Calculated properties

- Po2SSb2 (space group R-3m): HSE06 calculated single-layer band gap 0.79 eV
- BrFIK (space group R3m): r2SCAN+rVV10 closest I–F contact distance 2.22 angstrom, closest I–Br contact distance 2.61 angstrom, closest K–F contact distance 2.63 angstrom
- CrNbV (space group Imma): r2SCAN 450 nm reflectance 62 %, 550 nm reflectance 64 %, 633 nm reflectance 63 %, 650 nm reflectance 63 %
- CuPd6 (space group R-3): PBEsol+SOC DOS within ~0.2 eV of E_F 1.804 states/eV per atom
- Cd4MgTe5 (space group R3m), point defect V(Cd), 3a (0, 0, 0.2): HSE06 (remark: further charges may be stable) (0/+2) transition level above the valence band 0.29 eV, (0/+2) transition level below the conduction band 1.49 eV, (-2/0) transition level above the valence band 0.67 eV, (-2/0) transition level below the conduction band 1.12 eV
- HfTi2Sn (space group P4/mmm): r2SCAN plasma frequency 2.85 eV, RMS Fermi velocity 2.50 ×10⁵ m/s, ρλ 16.5 ×10⁻¹⁶ Ω m², lowest plasma frequency ω_p 2.67 eV, largest intraband plasma frequency 2.93 eV, electrical resistivity times electron mean free path (ρ·λ) for transport along the best axis 15.5 ×10⁻¹⁶ Ω m²
- CuSe4Ta2 (space group Pmn2_1): r2SCAN magnetic moment per atom 0.00 Bohr magnetons per atom
- CdTe2Zn (space group Cm), point defect Li(Cd), 2a (0.24, 0, 0.74): HSE06 (-1/0) acceptor level above the valence band 0.04 eV, (-1/0) acceptor level below the conduction band 1.79 eV
- MgNi14W (space group P4/mmm): r2SCAN μ_0M_s 0.44 T, spin polarization of the density of states at the Fermi level -78 %
- Li3Tl (space group Fm-3m): r2SCAN 450 nm reflectance 35 %, 550 nm reflectance 77 %, 633 nm reflectance 88 %, 650 nm reflectance 88 %
- AgScY2 (space group Imm2): r2SCAN magnetic moment per atom 0.00 Bohr magnetons per atom
- N6Sc3TiZr2 (space group C2/m): r2SCAN real permittivity ε′ at 633 nm -3.5, imaginary permittivity ε″ at 633 nm 1.9
- Ag4In2Sr3 (space group C2/m): r2SCAN single-crystal elastic constant C11 58.1 GPa, single-crystal elastic constant C12 38.0 GPa, single-crystal elastic constant C13 29.8 GPa, single-crystal elastic constant C22 74.0 GPa, single-crystal elastic constant C23 30.1 GPa, single-crystal elastic constant C33 60.0 GPa
- SnSb (space group Pmna), 4 + 4 superlattice: LDA DOS within ~0.4 eV of E_F 0.465 states/eV per atom
- Sr2LaPtO6 (space group P21/c): r2SCAN log-log slope of magnetic moment versus volume 0.11, K 133 GPa
- Cu2MgSnTe4 (space group I-4), electrons: HSE06+SOC max. power factor/τ (Seebeck magnitude ≥ 100 μV/K, T = 600 K) 14 ×10¹⁰ W/(m K² s)
- PbS (space group C2/c): HSE06 calculated smallest valence-to-conduction band separation at the same k-point 1.79 eV [experimental value: PbS (rocksalt, Fm-3m): smallest direct gap 0.41 eV (300 K, direct)]
- Al3InY4 (space group P4/mmm): r2SCAN average QTAIM charge of Y 1.35 e, average QTAIM charge of In -1.31 e, average QTAIM charge of Al -1.37 e
- C3Ta2Ti2 (space group C2/m), migration of the C interstitial, path: the easiest: r2SCAN on a learned potential's paths migration barrier E_m 3.84 eV
- Pb4ZrTi3O12 (space group I4mm), neutral Pb vacancy, Pb-rich: r2SCAN energy of formation 4.34 eV
- Sc2Sn (space group P63/mmc): the RPA on formation and cohesion (on r2SCAN's orbitals) atomisation energy per atom within the random phase approximation (RPA) 4.26 eV/atom
- (111)-oriented In3Ru surface (space group P4_2/mnm): r2SCAN workfunction 4.06 eV
- AgAl3Y4 (space group P4/mmm): r2SCAN unscreened plasma energy of the conduction electrons 2.95 eV, smallest principal Drude plasma energy ħω_p 2.49 eV, first (lowest) plasmon energy 12.96 eV, localized surface plasmon resonance quality factor −ε_1/ε_2 at 633 nm 0.10, solar absorptivity of the opaque material 43 %, visible light transmittance of a 10 nm film 20 %
- Ga2MnSc (space group Cmcm): r2SCAN (remark: metallic, and in good metals electrons carry most of the heat) K/μ 1.48, longitudinal wave speed c_L 5.39 km/s, shear wave velocity 3.21 km/s, average acoustic velocity 3.56 km/s, T_D 413 K, minimal lattice thermal conductivity (k_min) 1.0 W/(m K)
- Pt4Si3SnTi4 (space group P-43m): PET-OMAD-S (machine-learned potential) cell volume per atom 17.3 Å^3/atom
- Al3GaN4 (space group P-43m), point defect C(N), optimal growth conditions for forming the defect: r2SCAN with HSE06 band edges E_form at the VBM (q = +2) 2.97 eV, E_form at the VBM (q = 0) 3.44 eV, E_form at the VBM (q = -1) 5.30 eV
- BIrNSr (space group P4/nmm): r2SCAN nitrogen electric field gradient (V_zz) -1.52 ×10²¹ V/m², quadrupole asymmetry parameter for nitrogen 0.00, magnitude of C_Q(N) 0.752 MHz, frequency of the uppermost N NQR line 0.564 MHz
- C4CoHgN4Se4 (space group I-4): LDA maximum local spin moment 2.409 μB
- Cd5Se3Te2 (space group C2/m), at 1.5 GPa: MACE-MPA-0 (machine-learned potential) cell volume per atom 25.1 Å^3/atom
- Y2ZnO4 (space group C2/m), interstitial Zn: r2SCAN with HSE06 band edges (remark: further charges may be stable) zero-phonon line (ZPL) for hole capture at q = 0 2.41 eV, lattice reorganization energy λ (h⁺ capture, initial q = 0) 1.39 eV, average vibrational quantum for hole capture by a center of charge 0 28 meV, lower-bound Huang-Rhys factor for capture of a hole by the defect with charge 0 49.9, classical energy barrier for hole capture by multiphonon emission at charge 0 0.19 eV, luminescence band maximum for radiative capture of a hole by the defect with charge 0 1.02 eV
- Br5Cs2FRe (space group I4mm): r2SCAN+rVV10 Neel temperature 10 K, magnetic transition temperature from mean-field theory (MFT) 25 K, θ_CW -43 K, bandwidth of the spin-wave dispersion 5.8 meV, maximum spin-wave velocity 4.6 km/s
- La4ScSe8Y3 (space group R-3m): r2SCAN+rVV10 wavelength of the reflectance dip 400 nm, reflectance at the dip 8 %